Formula  Symmetry  System  Functional  Result
orthorhombic Ag2S3  Fdd2  Sn-for-S substitution  r²SCAN+rVV10, against HSE06's band edges  defect acceptor level above the valence band edge 0.83 eV; ionisation energy of the defect's deepest level with respect to the closer band edge 0.83 eV; defect PL peak position 0.69 eV; classical carrier capture barrier ΔEb 0.63 eV
M'-LuTaO4  -  Zr-for-Ta substitution  r²SCAN, against HSE06's band edges  defect acceptor level above the valence band edge 1.15 eV; ionisation energy of the defect's deepest level with respect to the closer band edge 1.15 eV
GaAl3N4  Pm  Zn on Ga's site  r²SCAN, against HSE06's band edges  defect acceptor level above the valence band edge 1.20 eV; ionisation energy of the defect's deepest level with respect to the closer band edge 1.20 eV
massicot (PbO)  -  K-for-Pb substitution  r²SCAN+rVV10, against HSE06's band edges  defect acceptor level above the valence band edge 0.52 eV; ionisation energy of the defect's deepest level with respect to the closer band edge 0.52 eV